formula  space group  functional  result
Rb3KNp2Se6  C2/m  r2SCAN+rVV10  hole mass (at 28° from the normal to the ab plane) 2.7 m_e; hole mass (along b) 9.9 m_e; hole mass (at 6° from [10−1]) 14 m_e
Ca5GeSe6  C2/m  r2SCAN+rVV10  hole mass (at 11° from [101]) 1.4 m_e; hole mass (along b) 2.4 m_e; hole mass (at 11° from [10−1]) 4.3 m_e
Li4US5  I4/m, No. 87  DFT (r2SCAN)  hole mass (in the ab plane) 1.7 m_e; hole mass (along c) 1.8 m_e
Ag3AuF6  P21/c, No. 14  DFT (r2SCAN)  hole mass (along c) 4.7 m_e; hole mass (along b) 4.9 m_e; hole mass (normal to the bc plane) 28 m_e
AgBiSCl2  Cmcm, No. 63  DFT (r2SCAN)  hole mass (along b) 0.77 m_e; hole mass (along c) 0.94 m_e; hole mass (along a) 3.4 m_e
Li2Cr2O7·2H2O  Cc, No. 9  DFT (r2SCAN)  hole mass (along b) 38 m_e; hole mass (at 22° from c) 49 m_e
C13H21NaO4  P1, No. 1  r2SCAN+rVV10  hole mass (at 6° from a) 18 m_e; hole mass (at 7° from the normal to the ac plane) 26 m_e
C6H12FeN8O8  P-1  r2SCAN+rVV10  hole mass (along b) 1.0 m_e; hole mass (at 7° from the normal to the bc plane) 21 m_e
MgGaCrS4  Imma, No. 74  DFT (r2SCAN)  hole mass (along a) 0.43 m_e; hole mass (along c) 7.1 m_e; hole mass (along b) 7.2 m_e
TlCaVBr6  C2/c, No. 15  r2SCAN+U+rVV10  hole mass (at 14° from the normal to the ab plane) 0.72 m_e; hole mass (at 14° from a) 0.74 m_e; hole mass (along b) 0.99 m_e
Rb3NaTh3S8  R-3m  r2SCAN+rVV10  hole mass (in the ab plane) 4.1 m_e; hole mass (along c) 12 m_e
Ti2SnO6  P-31m, No. 162  DFT (r2SCAN)  hole mass (in the ab plane) 6.7 m_e; hole mass (along c) 0.65 m_e